Simulation summary

DD-RSH-CAM gives a Se-on-Cd antisite in CdSe4Zn3 (P-4m2) a (+2/+1) CTL above the VBM of 0.24 eV, a (+2/+1) CTL below the CBM of 2.46 eV, a (+1/0) CTL above the VBM of 0.73 eV, a (+1/0) CTL below the CBM of 1.96 eV, a (0/-1) CTL above the VBM of 2.02 eV and a (0/-1) CTL below the CBM of 0.68 eV. r²SCAN+D3(BJ) predicts that Re3S5Te (Cm) has a density of states N(E) averaged over approximately E_F ± 0.2 eV of 0.469 states/eV per atom. GGA-PBEsol predicts that Cd12Gd3Mg (P-6m2) has a volume of 22.5 A^3/atom. HSE gives Li5AuO4 (C2/m) a calculated VBM–CBM gap of 3.76 eV. r²SCAN0 predicts that BiI2PSe2 (Pm) has a calculated minimum direct band gap of 2.333 eV. r²SCAN and r²SCAN+rVV10 gives InAl3Te4 (P63mc) (remark: signs depend on the cell's orientation) an electrooptic constant r33 of -1.79 pm/V, an electrooptic constant r13 of -0.12 pm/V and an electrooptic constant r51 of 0.04 pm/V. r²SCAN with HSE06 band edges gives a N substitutional on O in BaLa2O5Pd (P4/mbm) (Wyck. 8k, x/a = 0.36, y/b = 0.86, z/c = 0.24) a number of unpaired electrons (q = +1) of 2, a number of unpaired electrons (q = 0) of 1 and a number of unpaired electrons (q = -1) of 0.00. MACE-MPA-0 (machine-learned potential) predicts that C2PTi4Zn (P-6m2) has a Voigt–Reuss–Hill shear modulus of 88.93 GPa, a Young's modulus (Voigt–Reuss–Hill average) of 225.8 GPa, a stiffness matrix element C11 of 288.1 GPa, a stiffness matrix element C12 of 109.4 GPa, a stiffness matrix element C13 of 109.6 GPa and a stiffness matrix element C33 of 242.0 GPa.